First-principles data

Q: What does r²SCAN give for WTeO6 (R-3)?
A: The highest phonon frequency ω_max is 983 1/cm, the DOS-weighted average phonon frequency ω_av is 409 1/cm, the first-moment Debye temperature is 785 K, the width of the largest phonon bandgap is 139 1/cm, the zero-point energy is 76.1 meV/atom and the gravimetric heat capacity at constant volume (298 K) is 0.353 kJ/(kg K).

Q: What does r²SCAN give for RhV2Ge (P2_1/m)?
A: The V 3d electron count per atom (filled states) is 3.9, the vanadium 3d band centre (filled states only, Fermi level at zero) is -1.82 eV, the Rh 4d electron count per atom (filled states) is 8.3, the rhodium 4d band centre (filled states only, Fermi level at zero) is -3.33 eV, the Ge 4s electron count per atom (filled states) is 1.4 and the germanium 4s band centre (filled states only, Fermi level at zero) is -9.90 eV.